Computed values

* orthorhombic Ga₂Se₃: PBE density ρ 4.75 g/cm^3, decomposition energy ΔE_d (compound minus competing phases) 8 meV per atom, cohesive energy 3.20 eV per atom; vs experimental value: Ga2Se3 (phase not stated): cohesive energy = 3.37 eV per atom (heats of formation)
* ZnGeO₃ ilmenite: r²SCAN density ρ 6.26 g/cm^3, decomposition energy ΔE_d (compound minus competing phases) 16 meV per atom, cohesive energy 4.53 eV per atom
* intermetallic WIrPt (Pnma): r²SCAN density ρ 21.16 g/cm^3, decomposition energy ΔE_d (compound minus competing phases) 53 meV per atom, cohesive energy 7.23 eV per atom, density of states at the Fermi level 0.47 per eV per atom
* Nb₂PtC (niobium platinum carbide) (P6₃/mmc): r²SCAN density ρ 11.39 g/cm^3, decomposition energy ΔE_d (compound minus competing phases) 111 meV per atom, cohesive energy 7.14 eV per atom, density of states at the Fermi level 0.77 per eV per atom
* MnInO3 (P63cm): r²SCAN density ρ 6.29 g/cm^3, decomposition energy ΔE_d (compound minus competing phases) -9 meV per atom, cohesive energy 4.80 eV per atom
* HgZnF₄ (mercury zinc fluoride) (Cmmm): r²SCAN density ρ 6.75 g/cm^3, decomposition energy ΔE_d (compound minus competing phases) 57 meV per atom, cohesive energy 2.95 eV per atom
* NbMoAs₂S₄ (P2/m): r²SCAN density ρ 4.66 g/cm^3, decomposition energy ΔE_d (compound minus competing phases) 38 meV per atom, cohesive energy 4.49 eV per atom, density of states at the Fermi level 0.28 per eV per atom
* Pb₂AlTaO₆ (lead aluminum tantalum oxide) (Fm3̄m): r²SCAN density ρ 9.88 g/cm^3, decomposition energy ΔE_d (compound minus competing phases) 45 meV per atom, cohesive energy 5.85 eV per atom
* Zr₂AsO₂ (P6₃/mmc): PBE density ρ 6.36 g/cm^3, decomposition energy ΔE_d (compound minus competing phases) 191 meV per atom, cohesive energy 6.65 eV per atom, density of states at the Fermi level 0.41 per eV per atom
* Li₆SrON₂ (P6̄m2): r²SCAN density ρ 2.80 g/cm^3, cohesive energy 3.28 eV per atom
* Sr₂CrRuO₆ (strontium chromium ruthenium oxide) (R3̄): r2SCAN+rVV10 density ρ 6.07 g/cm^3, decomposition energy ΔE_d (compound minus competing phases) -59 meV per atom, cohesive energy 5.64 eV per atom
* ScCo₃B₂ (scandium cobalt boride) (P6/mmm): r²SCAN density ρ 6.69 g/cm^3, decomposition energy ΔE_d (compound minus competing phases) 9 meV per atom, cohesive energy 5.56 eV per atom, density of states at the Fermi level 0.34 per eV per atom
* NbBeC (niobium beryllium carbide) (P6̄m2): r²SCAN density ρ 6.72 g/cm^3, decomposition energy ΔE_d (compound minus competing phases) 259 meV per atom, cohesive energy 6.20 eV per atom, density of states at the Fermi level 0.37 per eV per atom
* NaCl-type SrO, (001) plane strained biaxially by -3%: PBEsol density ρ 5.349 g/cm^3, avg. NN distance r_NN 2.485 Å, shortest center-to-vertex distance in the Sr coordination polyhedron 2.485 Å, distance from strontium to the furthest atom in its first coordination sphere 2.605 Å, ε_⊥ (normal to the (001) plane) 1.716 %; vs experimental value: unstrained SrO (rock salt, Fm-3m): density = 5.009 g/cm³ (298 K, X-ray density)
* LuCuBeP2 (P-3m1), no spin: r²SCAN density ρ 6.52 g/cm^3, cohesive energy 4.62 eV per atom, density of states at the Fermi level 0.09 per eV per atom
* Ga(NO₂)(NO₃)₄ (C2): r2SCAN+rVV10 density ρ 2.49 g/cm^3, decomposition energy ΔE_d (compound minus competing phases) -10 meV per atom, cohesive energy 3.81 eV per atom
* CaU2N4 (R-3m): r²SCAN density ρ 8.32 g/cm^3, cohesive energy 6.03 eV per atom
* Cd₂MnI₆ (cadmium manganese iodide) (P3̄1m): r2SCAN+rVV10 density ρ 5.47 g/cm^3, decomposition energy ΔE_d (compound minus competing phases) 3 meV per atom, cohesive energy 2.39 eV per atom
* Tl₂HfO₃ (thallium hafnium oxide) (Pnma): r²SCAN density ρ 8.06 g/cm^3, decomposition energy ΔE_d (compound minus competing phases) 52 meV per atom, cohesive energy 5.36 eV per atom
* Li₂NiS₂ (lithium nickel sulfide) (P3̄m1): r2SCAN+rVV10 density ρ 3.15 g/cm^3, decomposition energy ΔE_d (compound minus competing phases) 111 meV per atom, cohesive energy 3.85 eV per atom
* Cs₃BP₂ (C2/c): PBE density ρ 3.28 g/cm^3, decomposition energy ΔE_d (compound minus competing phases) 17 meV per atom, cohesive energy 2.97 eV per atom; vs experimental value: Cs3BP2 (phase not stated): density = 3.548 g/cm³ (single crystal, calculated from X-ray cell)
* CaFeN (calcium iron nitride) (P4₂/mmc): r²SCAN density ρ 3.89 g/cm^3, cohesive energy 4.55 eV per atom, density of states at the Fermi level 0.006 per eV per atom
* BaTaS₃ (barium tantalum sulfide) (P6₃/mmc): PBE density ρ 5.79 g/cm^3, decomposition energy ΔE_d (compound minus competing phases) -9 meV per atom, cohesive energy 5.35 eV per atom, density of states at the Fermi level 0.28 per eV per atom; vs experimental value: density = 5.8 g/cm³ (hexagonal, BaVS3 type)
* RbBiF₆ (rubidium bismuth fluoride) (R3̄): PBE density ρ 4.41 g/cm^3, decomposition energy ΔE_d (compound minus competing phases) -203 meV per atom, cohesive energy 3.50 eV per atom